Simulation summary

Task: estimate the PBEsol result for the chromium silver cadmium selenide Cr4AgCdSe8 [F-43m].
Answer: ΔE_f -0.4 eV atom⁻¹